We ran DFT-r2SCAN on Ti$_{6}$Co$_{2}$Pt in No. 71 and found that its energy above the ground-state hull is 116 meV atom⁻¹, its crystal binding energy relative to isolated atoms is 5.18 eV/atom, its DOS at the Fermi level is 0.88 per eV per atom, its unrenormalised electronic heat capacity coefficient is 18.63 mJ/(mol K²), its volumetric mass density is 7.25 g cm⁻³ and its heat of formation with spin-orbit effects included is -0.376 eV/atom.